First-principles data

Al5IrMg (P4/mmm, tetragonal) by r2SCAN -> computed band gap including spin-orbit coupling 0.00 eV
TaNi2LuO6 (R3, rhombohedral) by r2SCAN -> elastic stiffness constant C33 252.8 GPa, elastic stiffness constant C44 83.68 GPa, largest atomic spin magnetic moment 1.627 Bohr magnetons, isotropic Poisson ratio (VRH) 0.317, longitudinal wave speed c_L in a polycrystal 5.756 km/s, polycrystalline transverse sound velocity 2.980 km/s
Li2TeCl6 (P-31m) by r2SCAN+rVV10 -> formation energy relative to the convex hull 9 meV atom⁻¹, cohesive energy E_c 2.89 eV/atom, ρ_calc 2.84 g/cc, DFT+SOC formation energy -1.375 eV/atom
AgIr2La5 (I4/mcm, tetragonal) by r2SCAN -> atomic volume 28.9 A^3/atom
Zn3GeF8 (Cm, monoclinic), mobile holes (h⁺) by r2SCAN + spin-orbit coupling -> (PF/τ)_max (300 K) 9.9 ×10¹⁰ W/(m K² s), (PF/τ)_max (600 K) 15 ×10¹⁰ W/(m K² s), (PF/τ)_max (900 K) 18 ×10¹⁰ W/(m K² s)
PdSc3C4 (Immm, orthorhombic) by r2SCAN -> unscreened Drude plasma energy 2.89 eV, lowest bare plasma energy over all polarisations 1.84 eV, lowest bulk plasmon energy 12.63 eV, −ε′/ε″ (633 nm) 0.17, α_s (opaque sample) 52 %, fraction of daylight transmitted by a 10-nm-thick film 43 %
SnIrY (P-62m, hexagonal) by r2SCAN -> average Bader volume of Y 14.8 Å3, average Bader volume of Ir 26.8 Å3, average Bader volume of Sn 21.6 Å3
AlY2Si2 (Immm, orthorhombic) by r2SCAN -> Δa/a_0 in percent at a ΔV/V_0 of 1% 0.30, percent change in lattice parameter b per 1% change in volume 0.46, Δc/c_0 in percent at a ΔV/V_0 of 1% 0.25